{"formula": "ZrLiCsBr6", "sg": "P-31c, trigonal", "xc": "r2SCAN+rVV10", "E_f [eV per atom]": -1.74}
{"formula": "CrSbO4", "sg": "I-4m2, tetragonal", "xc": "r2SCAN+U", "energy separation to the next valence band of the same spin [eV]": 0.93}
{"formula": "MnN", "sg": "P-62m, hexagonal", "xc": "HSE06 hybrid DFT", "net magnetic moment μ [μ_B/atom]": 1.85}
{"formula": "Ca12P6N", "sg": "R-3, rhombohedral", "xc": "r2SCAN+rVV10", "phosphorus electric field gradient (V_zz) [×10²¹ V/m²]": -1.98, "nitrogen electric field gradient (V_zz) [×10²¹ V/m²]": 1.32, "asymmetry parameter of the electric field gradient at N": 0.00, "N NQCC (absolute value) [MHz]": 0.654, "frequency of the uppermost N NQR line [MHz]": 0.490}
{"formula": "bilayer with SnSe2 on top of PbI2", "xc": "r2SCAN+rVV10", "areal binding energy [meV/Å^2]": 10.11, "d_int [angstrom]": 3.579, "interfacial dipole shift [eV]": 0.078}
{"formula": "TiAl2/CdS (000-1) interface", "xc": "r2SCAN with HSE06 band edges", "remark": "this method failed its lab check", "n-type Schottky barrier height [eV]": 0.35, "p-type Schottky barrier height [eV]": 1.81}
{"formula": "ScRuCo2C", "sg": "P4/mmm", "case": "-1% biaxial strain in the (001) plane", "xc": "HSE06 hybrid DFT", "remark": "doubtful", "lowest q = 0 optical phonon frequency ν_opt (minus sign if imaginary) [cm^-1]": 156.5}
{"formula": "Bi4RuI2", "sg": "I4/m, tetragonal", "xc": "r2SCAN + SOC", "remark": "The undoped crystal's own electrons and holes change the coefficient by 10 μV/K or more up to 10¹⁹ per cm³ at 600 K and up to 10²⁰ at 900 K, and the second set's often at heavier doping and lower temperature too. Those values, of which some even have their sign reversed, hang on the gap, and on giving electrons and holes the same relaxation time. r2SCAN usually makes a gap too narrow. HSE06 gives these bands a gap of 0.83 eV", "intrinsic a-axis thermopower at 600 K [uV/K]": -437, "intrinsic a-axis thermopower at 900 K [uV/K]": -337, "intrinsic Seebeck coefficient along the c axis at 600 K [uV/K]": -327, "intrinsic Seebeck coefficient along the c axis at 900 K [uV/K]": -247}
{"formula": "Cs3RbOs2O8", "sg": "P-3m1", "xc": "r2SCAN meta-GGA", "Weiss temperature [K]": -17}
{"formula": "Pb3In4O12", "sg": "R3", "xc": "r2SCAN meta-GGA", "theoretical density [g cm⁻³]": 8.58, "energy relative to competing phases [meV atom⁻¹]": 19, "cohesive energy per atom [eV per atom]": 4.16}
{"formula": "Ca2Ge3O8", "sg": "C2/m, monoclinic", "case": "T/K = 300", "xc": "r2SCAN meta-GGA", "frequency ω at which the normalized cumulative κ_L of 100 nm grains reaches 50% [cm^-1]": 95, "frequency ω at which the normalized cumulative κ_L of 100 nm grains reaches 90% [cm^-1]": 300}
{"formula": "Ti3NbC2N2", "sg": "Pm", "xc": "DFT (PBEsol)", "density of states within about 0.4 eV of the Fermi energy [states/eV per atom]": 0.350}